DFT results

## Fe$_{5}$Ti$_{3}$O$_{12}$ [P1]
r²SCAN+U results
density of states effective mass for electrons: 11 mₑ
CB effective density of states at room temperature: 8.8e+20 cm^-3
CB1–CB2 separation within the CBM spin channel: 0.01 eV
spin splitting between the conduction band edges: 0.11 eV
hole effective mass m$_{p}$*: 26 mₑ
valence-band density-of-states effective mass: 9.5 mₑ

## Cs2IrI2Br4 [No. 139]
r²SCAN+rVV10 results
absolute value of the nuclear quadrupole coupling constant of iodine: 991 MHz
highest I NQR frequency: 297 MHz
electric field gradient V$_{zz}$ at Br: 44.0 ×10²¹ V/m²
EFG asymmetry parameter η at the Br site: 0.08
absolute value of the nuclear quadrupole coupling constant of bromine: 328 MHz
highest Br NQR frequency: 164 MHz

## CsCuPuS$_{3}$ [Cmcm]
r²SCAN+rVV10 results
density of states effective mass for electrons: 6.4 mₑ
CB effective density of states at room temperature: 4.1e+20 cm^-3
CB1–CB2 separation within the CBM spin channel: 0.00 eV
spin splitting between the conduction band edges: 1.32 eV
hole effective mass m$_{p}$*: 2.4 mₑ
valence-band density-of-states effective mass: 2.5 mₑ

## Ca$_{4}$MgRu [F$\bar{4}$3m]
DFT-r2SCAN results
hyperbolic bandwidth: 0.00 eV
C* value in CIELAB colour space: 3
L*: 86
redness (a*): 0.00
CIELAB b*: 3
smallest eigenvalue of the plasma frequency tensor: 1.42 eV

## V$_{4}$Rh$_{5}$Pt$_{4}$ [I4/m]
DFT-r2SCAN results
number of 3d electrons per vanadium atom in filled states: 3.8
barycentre of the filled part of the V 3d band referenced to the Fermi energy: -2.36 eV
number of 4d electrons per rhodium atom in filled states: 8.2
barycentre of the filled part of the Rh 4d band referenced to the Fermi energy: -3.14 eV
number of 5d electrons per platinum atom in filled states: 8.9
barycentre of the filled part of the Pt 5d band referenced to the Fermi energy: -3.97 eV

## ZnPt$_{2}$Si$_{2}$ [C2/m]
DFT-r2SCAN results
unit-cell parameter a: 5.486 Å
lattice constant b: 6.837 Å
cell length c: 4.507 Å
density: 10.58 g cm⁻³
mean nearest-neighbor separation: 2.459 Å
average distance between Pt and its 9 nearest neighbours: 2.616 Å

## Cd$_{2}$FeSbO$_{6}$ [R3]
r²SCAN+U results
electric field gradient V$_{zz}$ at Fe: 2.76 ×10²¹ V/m²
EFG asymmetry parameter η at the Fe site: 0.01
electric field gradient V$_{zz}$ at Sb: 1.72 ×10²¹ V/m²
EFG asymmetry parameter η at the Sb site: 0.00
absolute value of the nuclear quadrupole coupling constant of antimony: 22.6 MHz
highest Sb NQR frequency: 6.78 MHz

## La$_{2}$Zn$_{2}$Al [C2/m]
DFT-r2SCAN results
stiffness matrix element C$_{11}$: 85.2 GPa
stiffness matrix element C$_{12}$: 40.0 GPa
stiffness matrix element C$_{13}$: 26.9 GPa
stiffness matrix element C$_{22}$: 93.1 GPa
stiffness matrix element C$_{23}$: 25.2 GPa
stiffness matrix element C$_{33}$: 90.4 GPa

## Sr2OPo [P4/nmm]
DFT-PBEsol results
bulk elastic modulus: 44 GPa

## Cd14AuScZr2Ti14O48 [R3]
DFT-r2SCAN results
bulk elastic modulus: 163 GPa

## Heusler HfRu$_{2}$Sn
DFT-r2SCAN results
density: 12.63 g cm⁻³
mean nearest-neighbor separation: 2.773 Å
unit-cell parameter a: 6.403 Å
mean bond length between the Hf site and its 8 nearest neighbours: 2.773 Å

## Cr2C6SbTe2 [P-6m2]
SCAN results
highest magnetic moment on any atom: 3.29 μ_B
saturation magnetisation μ_0M_s: 0.00 T
modulus of the electron spin polarization P(E$_{F}$): 0.00 %
energy gain of the FM state over the most stable alternative spin configuration: -128 meV per magnetic atom